Calculated properties

At the HSE06 level, Sn substituting for Cu in Pt2CuAl (P4/mmm) (1 in 8) (remark: doubtful: it includes the strain energy of another functional's geometry) shows a substitution energy E_sub of 0.3 eV. According to r2SCAN, intermetallic TiMnFe4 (P3m1, #156) has a maximum local magnetic moment of 3.37 μB, a saturation magnetization of 1.80 T, a magnitude of the spin polarization at the Fermi level of 55 % and an energy by which FM order is favored over the best competing order of 74 meV per magnetic atom. According to r2SCAN, LiCeAc2S5 (lithium cerium actinium sulfide) (Cmc2_1, #36) has a distance between the nearest lithium and sulfur atoms of 2.38 angstrom, a distance between the nearest cerium and sulfur atoms of 2.74 angstrom and a distance between the nearest actinium and sulfur atoms of 3.00 angstrom. At the r2SCAN level, Tl2Pt2O7 (thallium platinum oxide) (Fd-3m, #227) (temperature: 300 K) shows a frequency ω at which the normalized cumulative κ_L reaches 50% of 49 cm-1 and a frequency ω at which the normalized cumulative κ_L reaches 90% of 173 cm-1. According to r2SCAN, Nb4AuAlC2 (niobium gold aluminum carbide) (P-6m2, #187) has a formation energy of -0.6 eV atom⁻¹. According to r2SCAN+rVV10, amorphous 49.1Al2O3·22.7Na2O·10P2O5·18.2SiO2 (remark: a learned potential made the glass) has a gravimetric density of 2.674 g/cm³, a Young's modulus of elasticity of 79.623 GPa, a cation coordination number (mean) of 4.581, a bond length averaged over all bonds of 1.952 angstrom and a formation energy per atom (E_form) of -2.927 eV atom⁻¹. At the r2SCAN+D4+SOC level, the intermetallic Au5Cu4Ga2 (100) surface (C2/m, #12) (thickness t = 8.5 Å) shows a WF of 4.6 eV. At the HSE06 level, Ta2HfC2Si (I4mm, #107) shows a calculated band gap of 0.0 eV. At the PET-OMat-S (machine-learned potential) level, La4PAsSb2 (P2/m, #10) (ε_[001] = +1%, uniaxial) shows an atomic volume of 32 A^3/atom. At the r2SCAN level, intermetallic Pd6GaSn (P4/mmm, #123) shows a ħω_p (intraband, unscreened) of 4.16 eV, a lowest principal unscreened plasma frequency of 4.09 eV, a −ε_1/ε_2 at 633 nm of 0.16, a solar absorptance α_s (opaque) of 38 %, a T_lum (film thickness 10 nm) of 15 % and a width of the hyperbolic frequency range of 0.00 eV. According to BLYP, zinc-blende cadmium selenide (F-43m, #216) (under biaxial strain of -3% in the (110) plane) has a strain energy per atom of 12.25 meV atom⁻¹ and an average in-plane normal stress (+ tensile, − compressive) of -2.103 GPa. According to r2SCAN, L12 TiCo3 (Pm-3m, #221) (under biaxial strain of -1.2% in the (111) plane) (remark: doubtful) has a lowest zone-center optical phonon frequency (negative if imaginary) of 188.5 cm-1. According to r2SCAN, Ag5AuF4 (silver gold fluoride) (Cm, #8) (remark: signs depend on the cell's orientation) has a r62 Pockels coefficient of 0.80 pm/V, a r51 Pockels coefficient of 0.44 pm/V, a r13 Pockels coefficient of -0.24 pm/V and a r42 Pockels coefficient of 0.21 pm/V. At the OFR2 level, indium-site titanium in Y2ScInN4 (yttrium scandium indium nitride) (Pmm2, #25) (1 out of 4) (remark: doubtful) shows a total spin magnetic moment of the cell of 0.277 μB and a max. atomic spin moment m_s of 0.095 μB. At the r2SCAN+U level, Ba2CoIr3O12 (barium cobalt iridium oxide) (C2/m, #12) shows a volume dependence of the magnetic moment, ∂ln m/∂ln V of 2.75 and a bulk modulus −V(∂P/∂V) of 116 GPa. At the r2SCAN level, hafnium-site vanadium in C14 HfMn2 (1 out of 12) (remark: doubtful) shows a N(E) within ~0.4 eV of E_F of 0.829 states/eV per atom, a spin polarization around the Fermi energy of 28.70 %, a total spin magnetic moment of the cell of 26.72 μB and a max. atomic spin moment m_s of 2.280 μB. At the r2SCAN level, intermetallic Gd6Ni2Sn (Immm, #71) shows a magnitude of m_s(Gd) with SOC of 7.22 μB. According to r2SCAN+rVV10, ScHBrCl (P6_3mc, #186) (temperature: 600 K) has a median mean free path of heat carriers of 14 nm, a median group velocity of heat-carrying phonons of 2.9 km s⁻¹ and a thermal-conductivity-weighted median phonon lifetime of 4.3 ps. At the r2SCAN level, LaTiIr2Zn (I-4m2) shows an average Bader volume of La of 20.6 Å^3, an average Bader volume of Ti of 10.8 Å^3, an average Bader volume of Ir of 25.3 Å^3 and an average Bader volume of Zn of 13.9 Å^3. According to r2SCAN+U, MgMnGe2O6 (C2/c, #15) has a bulk modulus K of 122 GPa. At the LDA level, ZrPdPtTl (F-43m) shows a N(E) within ~0.2 eV of E_F of 0.641 states/eV per atom and an average Fermi velocity of 4.512 10⁵ m/s. According to r2SCAN, Ga5P3Se3 (Pmm2, #25) has a formation energy relative to the convex hull of 6 meV atom⁻¹, a cohesion energy of 3.50 eV atom⁻¹ and a volumetric mass density of 4.58 g/cm³. At the PET-OMat-S (machine-learned potential) level, Cs2NbBr2I4 (C2/m) shows a Hill shear modulus of 2.81 GPa, an E_VRH of 7.34 GPa, an isotropic Poisson ratio (VRH) of 0.305, a polycrystalline longitudinal sound velocity of 1.541 km s⁻¹, a v_t (polycrystal) of 0.817 km s⁻¹ and a Debye temperature (elastic) of 76.45 K. At the r2SCAN+rVV10 level, KBH4 (potassium borohydride) (P4_2/nmc, #137) shows a calculated E_g (direct) of 6.44 eV. According to r2SCAN, intermetallic HfTaMn2 (P4/mmm, #123) has a magnetization M of 0.1 μ_B/atom. At the r2SCAN level, orthorhombic rhodium silicide shows an elastic tensor component C11 of 446 GPa, an elastic tensor component C12 of 125 GPa, an elastic tensor component C13 of 152 GPa, an elastic tensor component C22 of 242 GPa, an elastic tensor component C23 of 176 GPa and an elastic tensor component C33 of 385 GPa. At the HSE06 + spin-orbit coupling level, electrons in Ag2HgGeTe2S2 (C2, #5) shows a max. power factor/τ (Seebeck magnitude ≥ 100 μV/K, T = 300 K) of 1.3 ×10¹⁰ W/(m K² s) and a max. power factor/τ (Seebeck magnitude ≥ 100 μV/K, T = 600 K) of 4.0 ×10¹⁰ W/(m K² s). At the r2SCAN+U level, KNaWF6 (potassium sodium tungsten fluoride) (P-31c, #163) shows a magnitude of m_s(W) with SOC of 0.92 μB and a total spin moment (SOC included) of 1.92 μB per formula unit. According to r2SCAN, Nb3Fe5Co3Al (P3m1) has a local magnetic moment on Co of 1.45 μB and a local magnetic moment on Al of -0.08 μB. According to r2SCAN, Y2Ni4ZnSi3 (yttrium nickel zinc silicide) (P-4m2, #115) has a spectral reflectance R(λ) at 450 nm of 39 %, a spectral reflectance R(λ) at 550 nm of 54 %, a spectral reflectance R(λ) at 633 nm of 53 % and a spectral reflectance R(λ) at 650 nm of 53 %. At the r2SCAN + spin-orbit coupling level, holes in LaGeS3 (P2_1/c, #14) shows a thermopower at room temperature for a doping level of 1e+18 cm⁻³ of 516 μV K⁻¹, a thermopower at room temperature for a doping level of 1e+19 cm⁻³ of 320 μV K⁻¹, a thermopower at room temperature for a doping level of 1e+20 cm⁻³ of 141 μV K⁻¹ and a thermopower at room temperature for a doping level of 1e+21 cm⁻³ of 38 μV K⁻¹. According to r2SCAN+rVV10, C8H11N5O3 (P-1, #2) has an occupation n_2p per C atom of 2.4, an occupied C 2p band center relative to the valence band maximum of -5.85 eV, an occupation n_1s per H atom of 0.6, an occupied H 1s band center relative to the valence band maximum of -6.25 eV, an occupation n_2p per O atom of 4.7 and an occupied O 2p band center relative to the valence band maximum of -3.27 eV.